Computed values

At the r2SCAN meta-GGA level, orthorhombic HfZrCoCu (space group Amm2) shows an unscreened plasma frequency of 2.66 eV, an RMS Fermi velocity of 2.73 ×10⁵ m/s, a ρ_0λ product of 20.5 ×10⁻¹⁶ Ω m², a smallest principal plasma frequency of 2.45 eV, a highest plasma frequency ω_p in any direction of 2.80 eV and a resistivity scaling figure of merit ρλ for the best axis of 18.8 ×10⁻¹⁶ Ω m².
At the r2SCAN meta-GGA level, hexagonal CaAlGe (space group P-6m2) shows an unscreened plasma frequency of 4.42 eV, an RMS Fermi velocity of 7.17 ×10⁵ m/s, a ρ_0λ product of 18.6 ×10⁻¹⁶ Ω m², a smallest principal plasma frequency of 3.69 eV, a highest plasma frequency ω_p in any direction of 4.74 eV and a resistivity scaling figure of merit ρλ for the best axis of 16.4 ×10⁻¹⁶ Ω m².
At the r2SCAN meta-GGA level, rhombohedral NiMnSe3 (space group R-3) shows an unscreened plasma frequency of 0.98 eV, an RMS Fermi velocity of 2.26 ×10⁵ m/s, a ρ_0λ product of 130 ×10⁻¹⁶ Ω m², a smallest principal plasma frequency of 0.96 eV, a highest plasma frequency ω_p in any direction of 1.01 eV and a resistivity scaling figure of merit ρλ for the best axis of 129 ×10⁻¹⁶ Ω m².
At the r2SCAN meta-GGA level, orthorhombic Ag5In (space group Amm2) shows an unscreened plasma frequency of 7.00 eV, an RMS Fermi velocity of 11.7 ×10⁵ m/s, a ρ_0λ product of 12.5 ×10⁻¹⁶ Ω m², a smallest principal plasma frequency of 6.56 eV, a highest plasma frequency ω_p in any direction of 7.69 eV and a resistivity scaling figure of merit ρλ for the best axis of 10.7 ×10⁻¹⁶ Ω m².
At the r2SCAN meta-GGA level, tetragonal V2WRu (space group P4/mmm) shows an unscreened plasma frequency of 4.70 eV, an RMS Fermi velocity of 5.33 ×10⁵ m/s, a ρ_0λ product of 13.1 ×10⁻¹⁶ Ω m², a smallest principal plasma frequency of 4.63 eV, a highest plasma frequency ω_p in any direction of 4.85 eV and a resistivity scaling figure of merit ρλ for the best axis of 11.9 ×10⁻¹⁶ Ω m².
According to r2SCAN meta-GGA, tetragonal CoRuP (space group P4/nmm) has an unscreened plasma frequency of 2.52 eV, an RMS Fermi velocity of 3.09 ×10⁵ m/s, a ρ_0λ product of 28.8 ×10⁻¹⁶ Ω m², a smallest principal plasma frequency of 2.44 eV, a highest plasma frequency ω_p in any direction of 2.67 eV and a resistivity scaling figure of merit ρλ for the best axis of 26.8 ×10⁻¹⁶ Ω m².
According to r2SCAN meta-GGA, tetragonal La2NiGa4Sn2 (space group I4/mmm) has an unscreened plasma frequency of 3.83 eV, an RMS Fermi velocity of 4.94 ×10⁵ m/s, a ρ_0λ product of 18.1 ×10⁻¹⁶ Ω m², a smallest principal plasma frequency of 3.72 eV, a highest plasma frequency ω_p in any direction of 3.88 eV and a resistivity scaling figure of merit ρλ for the best axis of 17.9 ×10⁻¹⁶ Ω m².
According to r2SCAN meta-GGA, orthorhombic CuAuZn3 (space group Cmcm) has an unscreened plasma frequency of 8.18 eV, an RMS Fermi velocity of 12.4 ×10⁵ m/s, a ρ_0λ product of 9.42 ×10⁻¹⁶ Ω m², a smallest principal plasma frequency of 8.05 eV, a highest plasma frequency ω_p in any direction of 8.35 eV and a resistivity scaling figure of merit ρλ for the best axis of 9.07 ×10⁻¹⁶ Ω m².
According to r2SCAN meta-GGA, Ca3Cu7Ag2 (space group R-3m) has an unscreened plasma frequency of 4.37 eV, an RMS Fermi velocity of 5.93 ×10⁵ m/s, a ρ_0λ product of 16.6 ×10⁻¹⁶ Ω m², a smallest principal plasma frequency of 4.21 eV, a highest plasma frequency ω_p in any direction of 4.68 eV and a resistivity scaling figure of merit ρλ for the best axis of 15.8 ×10⁻¹⁶ Ω m².
At the r2SCAN meta-GGA level, tetragonal Hf2Pd9Pt (space group P4/mmm) shows an unscreened plasma frequency of 3.42 eV, an RMS Fermi velocity of 3.62 ×10⁵ m/s, a ρ_0λ product of 19.6 ×10⁻¹⁶ Ω m², a smallest principal plasma frequency of 2.08 eV, a highest plasma frequency ω_p in any direction of 3.93 eV and a resistivity scaling figure of merit ρλ for the best axis of 15.1 ×10⁻¹⁶ Ω m².
At the r2SCAN meta-GGA level, monoclinic Sr3Ag3Au (space group C2/m) shows an unscreened plasma frequency of 3.34 eV, an RMS Fermi velocity of 4.77 ×10⁵ m/s, a ρ_0λ product of 23.8 ×10⁻¹⁶ Ω m², a smallest principal plasma frequency of 2.97 eV, a highest plasma frequency ω_p in any direction of 3.82 eV and a resistivity scaling figure of merit ρλ for the best axis of 21.1 ×10⁻¹⁶ Ω m².
At the r2SCAN meta-GGA level, orthorhombic RuZn5 (space group Cmmm) shows an unscreened plasma frequency of 4.81 eV, an RMS Fermi velocity of 6.11 ×10⁵ m/s, a ρ_0λ product of 14.8 ×10⁻¹⁶ Ω m², a smallest principal plasma frequency of 4.13 eV, a highest plasma frequency ω_p in any direction of 5.75 eV and a resistivity scaling figure of merit ρλ for the best axis of 11.5 ×10⁻¹⁶ Ω m².
According to r2SCAN meta-GGA, orthorhombic TiZn3 (space group Pmmn) has an unscreened plasma frequency of 3.17 eV, an RMS Fermi velocity of 3.16 ×10⁵ m/s, a ρ_0λ product of 16.7 ×10⁻¹⁶ Ω m², a smallest principal plasma frequency of 2.76 eV, a highest plasma frequency ω_p in any direction of 3.43 eV and a resistivity scaling figure of merit ρλ for the best axis of 15.4 ×10⁻¹⁶ Ω m².
According to r2SCAN meta-GGA, tetragonal FeAu8 (space group I4/mmm) has an unscreened plasma frequency of 4.61 eV, an RMS Fermi velocity of 5.98 ×10⁵ m/s, a ρ_0λ product of 15.2 ×10⁻¹⁶ Ω m², a smallest principal plasma frequency of 4.45 eV, a highest plasma frequency ω_p in any direction of 4.92 eV and a resistivity scaling figure of merit ρλ for the best axis of 13.1 ×10⁻¹⁶ Ω m².
According to r2SCAN meta-GGA, monoclinic Ni5Al (space group C2/m) has an unscreened plasma frequency of 5.01 eV, an RMS Fermi velocity of 3.54 ×10⁵ m/s, a ρ_0λ product of 8.89 ×10⁻¹⁶ Ω m², a smallest principal plasma frequency of 4.74 eV, a highest plasma frequency ω_p in any direction of 5.33 eV and a resistivity scaling figure of merit ρλ for the best axis of 8.41 ×10⁻¹⁶ Ω m².
According to r2SCAN meta-GGA, trigonal NbMo3Ga2C2 (space group P3m1) has an unscreened plasma frequency of 4.61 eV, an RMS Fermi velocity of 4.39 ×10⁵ m/s, a ρ_0λ product of 11.1 ×10⁻¹⁶ Ω m², a smallest principal plasma frequency of 2.39 eV, a highest plasma frequency ω_p in any direction of 5.39 eV and a resistivity scaling figure of merit ρλ for the best axis of 8.43 ×10⁻¹⁶ Ω m².